{"compound": "cubic CrMn2Ni", "space_group": "Fm-3m", "system": "+2.4% biaxial strain in the (001) plane", "method": "optPBE-vdW", "remark": "doubtful", "lowest Γ-point phonon frequency excluding acoustic modes (imaginary reported as negative) [cm-1]": 194.4}